Calculated properties

r2SCAN with HSE06's opening predicts that amorphous SiO2/largely crystalline HfO2 with an oxide layer of 3.6×10¹⁴ cations/cm², of which 50% are Nd and 50% are U (remark: a learned potential made the glass; this method failed its lab check; 4f levels left out) has a calculated slab gap of 2.939 eV.

r2SCAN with HSE06's opening predicts that amorphous SiO2/predominantly crystalline HfO2 with an oxide layer of 75% neodymium and 25% dysprosium (remark: a learned potential made the glass; 4f levels left out) has a calculated slab gap of 4.940 eV.